Simulation summary

Task: estimate the r2SCAN result for Sr3TcN3 (space group R-3).
Answer: E above hull 0.0 meV/atom, atomisation energy per atom 4.57 eV atom⁻¹, density of states at the Fermi level 0.15 per eV per atom, bare linear specific-heat coefficient γb 2.45 mJ/(mol K²) and density ρ 5.02 g/cm3

Q: What does r2SCAN give for tetragonal TiVMo2 (space group P4/mmm)?
A: The E above hull is 64 meV/atom, the atomisation energy per atom is 5.22 eV atom⁻¹, the density of states at the Fermi level is 1.30 per eV per atom, the bare linear specific-heat coefficient γb is 12.28 mJ/(mol K²) and the density ρ is 8.05 g/cm3.

Task: estimate the r2SCAN result for monoclinic Fe2Rh3 (space group C2/m).
Answer: E above hull 120 meV/atom, atomisation energy per atom 5.20 eV atom⁻¹, density of states at the Fermi level 0.96 per eV per atom, bare linear specific-heat coefficient γb 11.30 mJ/(mol K²) and density ρ 10.46 g/cm3

Task: estimate the r2SCAN result for tetragonal Sr4Cu (space group I4/m).
Answer: E above hull 100 meV/atom, atomisation energy per atom 2.15 eV atom⁻¹, density of states at the Fermi level 0.88 per eV per atom, bare linear specific-heat coefficient γb 10.40 mJ/(mol K²) and density ρ 3.18 g/cm3